## Sc3Cu2Al [P4/mmm]
PBEsol results
conventional cell volume: 103.6 Å³
number of atoms in the cell: 6

## HgPBr [Cm]
PBE+D3(BJ) results
cell volume: 170.8 Å³
number of formula units Z: 2

## o-MAX TiMo2AlC2
PBEsol results
volume of the unit cell (12 atoms): 142.6 Å³

## C10H8ClNO2S [P-1, no. 2]
SevenNet-0+D3(BJ) (machine-learned potential) results
volume of the conventional unit cell (46 atoms): 522.6 Å³
volume per atom: 11.36 Å³